Computed values

compound; space group; functional; magnetic moment [μB/formula unit]
Na5O3Rb; P4/nmm; DFT-r2SCAN; 0.00
pre-perovskite O3PbTi; -; r²SCAN+rVV10; 0.00
CeGeRu; P4/nmm; DFT-r2SCAN; 1.20
Hf4Os3Pd; Im-3m; DFT-PBE; 0.00